{"formula": "C1 N1 Na1", "sg": "R3m", "xc": "DFT (PBEsol)", "unit cell volume (hexagonal axes, 9 atoms) [Å³]": 138.4, "volume per atom [Å³]": 15.38}
{"formula": "La2AuZnAg2", "sg": "Cm", "xc": "MACE-MPA-0 (machine-learned potential)", "volume of the conventional unit cell [Å³]": 588.3, "number of atoms in the cell": 24}
{"formula": "Ge1 O4 Sn1", "sg": "I-4m2", "xc": "DFT (r2SCAN)", "cell volume V [Å³]": 143.9, "number of formula units Z": 2}
{"formula": "Mg3 Pb1 S4", "sg": "Pm-3m", "xc": "DFT-LDA", "cell volume V [Å³]": 156.4, "number of formula units Z": 1}
{"formula": "Ga1 O3 V1", "sg": "R-3", "xc": "DFT (PBEsol)", "unit-cell volume (hexagonal axes, 30 atoms) [Å³]": 294.5}
{"formula": "CoAuSi2", "sg": "Pmn21", "xc": "SevenNet-l3i5 (machine-learned potential)", "unit cell volume (Z = 2) [Å³]": 118.1}
{"formula": "YIr", "sg": "P63/mmc", "xc": "PBEsol+U", "cell volume V [Å³]": 89.06, "number of atoms in the cell": 4, "volume per atom [Å³]": 22.27}
{"formula": "B2 TiZn", "sg": "Pm-3m", "xc": "DFT-LDA", "unit cell volume (2 atoms) [Å³]": 28.85}
{"formula": "Te", "sg": "Pm-3m", "xc": "DFT (PBEsol)", "cell volume V [Å³]": 31.24, "number of atoms in the cell": 1, "volume per atom [Å³]": 31.24}
{"formula": "N2 Nb1 Ta1", "sg": "P31m", "xc": "hybrid DFT (HSE06)", "volume of the unit cell (12 atoms) [Å³]": 135.1, "volume per atom [Å³]": 11.26}
{"formula": "Ba1 Cl1 Cs3 F4", "sg": "I4/mcm", "xc": "DFT (r2SCAN)", "unit cell volume [Å³]": 1052, "number of formula units Z": 4}
{"formula": "Co6 In2 Mn3 Sb1", "sg": "P-3m1", "xc": "DFT (PBE)", "unit cell volume (12 atoms) [Å³]": 160.7}
{"formula": "Cd1 Fe15 Ge7 O32 Ti1", "sg": "Cm", "xc": "hybrid DFT (HSE06)", "unit-cell volume [Å³]": 1217, "number of atoms in the cell": 112}
{"formula": "Pt3 Sn7", "sg": "Im-3m", "xc": "DFT (r2SCAN)", "cell volume V [Å³]": 911.1, "number of formula units Z": 4}
{"formula": "MgGeH6", "sg": "R-3", "xc": "WC", "unit cell volume (hexagonal axes) [Å³]": 209.5, "number of formula units Z": 3}
{"formula": "RhNiCu2Al4", "sg": "Imm2", "xc": "SevenNet-l3i5 (machine-learned potential)", "remark": "doubtful: it relaxed to a cell whose proportions differ from the given one's by over 8%", "unit cell volume (32 atoms) [Å³]": 419.8}